compound	space group	functional	result
C15 MgZn₂	Fd3̄m, no. 227	DFT-LDA	unit cell volume 362.6 Å³; number of atoms in the cell 24
BaIrTe₂	P4/nmm, no. 129	GGA-PBEsol	unit cell volume 232.5 Å³; number of formula units Z 2
CdGaSbS	R3m, no. 160	GGA-PBEsol	unit cell volume (hexagonal axes) 320.1 Å³; number of atoms in the cell 12; volume per atom 26.68 Å³
RhZn8Si7Sb16	I-4	GGA-PBEsol	unit cell volume (64 atoms) 1721 Å³
Rb2TiTeO6	Fm-3m	r2SCAN+rVV10	unit cell volume (40 atoms) 495.2 Å³; volume per atom 12.38 Å³
Ge₂HfTiO₆	I4mm, no. 107	SevenNet-0 (machine-learned potential)	unit cell volume 265.4 Å³; number of formula units Z 2
3C-SiC	F4̄3m, no. 216	LAK	unit cell volume 83.23 Å³; number of atoms in the cell 8
ordered CdSe₀.₂₅S₀.₇₅	Pmn2₁, no. 31	r²SCAN	unit cell volume (16 atoms) 419.5 Å³
As₂SeTe₂	R3̄m, no. 166	optB88-vdW	unit cell volume (hexagonal axes, 15 atoms) 420.8 Å³
CaFeP₂O₇	P1̄, no. 2	r2SCAN+U	unit cell volume (Z = 2) 254.1 Å³; volume per atom 11.55 Å³
Eu₂NbC₂	P4₂/mnm, no. 136	PBE+U	unit cell volume 395.4 Å³; number of formula units Z 4
LuCuP₂	P4/nmm, no. 129	HSE	unit cell volume (Z = 2) 129.0 Å³